Formula & Symmetry & Case & Functional & Result \\
\hline
WC-type WN & - & +2.25% shear deformation between [0001] and [1$\bar{1}$00] & DFT-r2SCAN & mean nearest-neighbour distance 2.167 Å; shortest center-to-vertex distance in the W coordination polyhedron 2.167 Å; first-shell W bond distance (max.) 2.217 Å \\
Ru$_2$O$_5$ & Cmmm & double counting: following, bands: r2scan, kelvin: 600 & r2SCAN+DMFT at 600 K, paramagnetic & charge gap of the paramagnetic DMFT solution 0.0 eV; DMFT mass enhancement 1.27; DMFT electronic specific heat coefficient per formula unit 15.0 mJ/(mol K²); maximum persistent local moment μ$_{loc}$ (one Cartesian component, paramagnetic DMFT) 0.32 μ_B; largest instantaneous local magnetic moment along one axis from DMFT 1.66 μ_B \\
MnO(SO4) & P-1 & - & r2SCAN+U & principal component of the electric field gradient at the sulfur site -2.74 ×10²¹ V/m²; S-site field-gradient asymmetry parameter 0.24; S quadrupolar coupling constant C$_Q$ (absolute value) 4.60 MHz; highest pure quadrupole resonance frequency of sulfur 2.32 MHz \\
TiSi$_2$(010) [Cmcm] on La(0001) [P6$_3$/mmc] & - & - & r2SCAN+rVV10 & ideal work of separation 3.24 J m⁻²; shortest nearest-neighbor distance across the interface 3.00 Å; contact potential V$_c$ 1.88 eV \\